DFT results

r²SCAN run on defect chalcopyrite cadmium indium selenide (No. 82) finished: volume of the unit cell = 411.5 Å³, number of formula units Z = 2
rev-vdW-DF2 run on CuAl2GeO6 (No. 164) finished: unit cell volume (Z = 1) = 106.3 Å³
rev-vdW-DF2 run on BaInGa3 (I-4m2) finished: volume of the conventional unit cell (10 atoms) = 244.0 Å³
SevenNet-0 (machine-learned potential) run on ordered Si0.75Ge0.25O2 (No. 71) finished: cell volume (24 atoms) = 202.2 Å³, volume per atom = 8.426 Å³
HSE06+D3 run on RbBa2P5O15 (No. 7) finished: volume of the conventional unit cell (46 atoms) = 677.6 Å³
MACE-MPA-0 (machine-learned potential) run on orthorhombic perovskite MgTiO3 (Pnma) finished: unit cell volume (20 atoms) = 202.8 Å³
r²SCAN run on NbW3Co3NiGe4 (Pm) finished: unit cell volume (12 atoms) = 160.9 Å³
r²SCAN run on sodium palladium phosphide (Na3Pd4P) (No. 123) finished: conventional cell volume (Z = 1) = 187.4 Å³
r²SCAN run on hafnium niobium nitride (HfNbN2) (No. 74) finished: unit cell volume (32 atoms) = 356.0 Å³
r2SCAN+rVV10 run on Sr3SnTe4 (Pm-3m) finished: unit cell volume = 286.8 Å³, number of atoms in the cell = 8
PBEsol run on CdSe (Fm-3m) finished: conventional cell volume (Z = 4) = 178.9 Å³
PET-OMat-S (machine-learned potential) run on ZnPbTeO6 (No. 149) finished: unit-cell volume (9 atoms) = 113.4 Å³, volume per atom = 12.60 Å³